AM05 predicts that rhombohedral NaOH (R3m) has a cell volume (hexagonal axes, 9 atoms) of 90.81 Å³.

r2SCAN+D4 gives tetragonal GaAsCl8 (P-4) a conventional cell volume (Z = 1) of 276.9 Å³.

DFT (r2SCAN) predicts that hexagonal ZrO has a volume of the conventional unit cell (6 atoms) of 77.22 Å³ and a volume per atom of 12.87 Å³.

DFT (r2SCAN) gives FeRh3Al2 (P4/mmm) a unit cell volume (Z = 1) of 79.60 Å³ and a volume per atom of 13.27 Å³.

DFT-PBEsol predicts that monoclinic TiMoRu2P2 (P2_1/m) has a cell volume of 160.3 Å³ and a number of formula units Z of 2.

DFT (r2SCAN) predicts that orthorhombic Co5Ni7ZnSi12 (Pmm2) has a volume of the unit cell of 300.8 Å³ and a number of atoms in the cell of 25.

DFT (r2SCAN) gives orthorhombic Ca6Pt2Ag (Immm) a conventional cell volume of 1028 Å³ and a number of atoms in the cell of 36.

PET-OMat-S (machine-learned potential) predicts that hexagonal TaV4WC6 (P-6) has a cell volume V (Z = 1) of 118.1 Å³.

DFT (r2SCAN) predicts that Ag2InAl (Pmm2) has a unit cell volume of 73.84 Å³ and a number of atoms in the cell of 4.

DFT (r2SCAN) predicts that orthorhombic LiSbSe2 (Pmmm) has a conventional cell volume of 91.30 Å³ and a number of formula units Z of 1.

DFT-PBEsol gives orthorhombic AgBiSF2 (Cmcm) a volume of the conventional unit cell (20 atoms) of 387.4 Å³.

rigid-ion Morse (force field) predicts that monoclinic MgNi2O3 (C2/m) has a unit cell volume (24 atoms) of 223.2 Å³.

DFT-PBEsol predicts that orthorhombic CN (Pnnm) has a unit-cell volume (8 atoms) of 49.10 Å³ and a volume per atom of 6.137 Å³.

DFT (r2SCAN) gives rhombohedral BiCl3 (R-3c) a unit cell volume (hexagonal axes) of 713.3 Å³, a number of formula units Z of 6 and a volume per atom of 29.72 Å³.

DFT-PBE gives SrAuBi (P63mc) a conventional cell volume (6 atoms) of 182.8 Å³.

MACE-MPA-0 (machine-learned potential) predicts that orthorhombic Mo2Ru3Ag3 (Amm2) has a unit cell volume (16 atoms) of 250.8 Å³.

MACE-MPA-0 (machine-learned potential) predicts that rhombohedral Cr2S3 (R-3c) has a unit cell volume (hexagonal axes) of 516.5 Å³ and a number of formula units Z of 6.

r2SCAN+U predicts that monoclinic FeMo2O7 (C2/c) has a volume of the unit cell of 766.0 Å³, a number of atoms in the cell of 40 and a volume per atom of 19.15 Å³.

DFT (r2SCAN) predicts that tetragonal Y6Sn3N2 (I4/mmm) has a unit-cell volume (22 atoms) of 547.1 Å³.

PET-OMat-S (machine-learned potential) gives hexagonal MgAuAs (P6_3/mmc) a cell volume V of 120.7 Å³ and a number of formula units Z of 2.

r2SCAN+rVV10 gives monoclinic ZnSe9 (C2) a volume of the unit cell (Z = 2) of 498.2 Å³.

DFT-PBEsol gives LiBaAlSb2 (I-4m2) a unit cell volume of 271.1 Å³ and a number of atoms in the cell of 10.

DFT-PBEsol gives triclinic HfV3Se8 (P1) a cell volume (Z = 1) of 239.9 Å³ and a volume per atom of 20.00 Å³.

DFT (r2SCAN) gives tavorite LiNi(SO4)F a unit cell volume of 171.7 Å³, a number of formula units Z of 2 and a volume per atom of 10.73 Å³.

DFT (r2SCAN) predicts that tetragonal ScRuC2 (P4/nmm) has a unit cell volume (8 atoms) of 93.39 Å³.

MACE-MPA-0 (machine-learned potential) gives orthorhombic NiMn6Pd (Pmm2) a volume of the unit cell of 95.50 Å³, a number of formula units Z of 1 and a volume per atom of 11.94 Å³.

MS-PBEl predicts that tetragonal SrZn3Si (I4mm) has a conventional cell volume (Z = 2) of 195.3 Å³.

MS2 gives CuAu-ordered GaAs0.5P0.5 a unit cell volume of 87.26 Å³ and a number of atoms in the cell of 4.

DFT (r2SCAN) gives monoclinic LaPd3O6 (C2/m) a unit cell volume (20 atoms) of 293.8 Å³.

r2SCANh predicts that orthorhombic GaAlTe2 (Cmc2_1) has a unit cell volume of 1568 Å³ and a number of formula units Z of 12.

DFT-PBEsol predicts that 3R-CuLaO2 has a cell volume V (hexagonal axes) of 212.3 Å³ and a number of atoms in the cell of 12.

r2SCAN+U predicts that monoclinic CaMoF5 (P2_1/c) has a cell volume (Z = 4) of 431.5 Å³.